Computed values

* C14 WBe2 (P63/mmc), (10-10) surface, ending in half a plane of Be over 2 Be and W2Be: DFT-r2SCAN WF 4.77 eV
* (1 0 0)-oriented Pd2Al surface (Pnma), film 8.1 angstroms in thickness: HISS+SOC WF 4.27 eV
* (10-10)-oriented In2GaN3 surface (P-3m1), film 5.5 angstroms in thickness: TASK WF 5.09 eV
* (1 0 0)-oriented Sr5Nb5O17 surface (Pnnm), terminated by 3 O (out of 5 O) over 2 O (out of 5 O), O, Sr, Nb, Sr3Nb3O5, Nb, Sr, O and 5 O: DFT-r2SCAN WF 3.56 eV